monoclinic BaSeF in C2/m, monoclinic
functional: GW (G0W0 from r2SCAN)
calculated band gap: 4.0 eV